Computed values

* AgBSeS [Cc]: PBEsol unit cell volume 327.4 Å³, number of atoms in the cell 16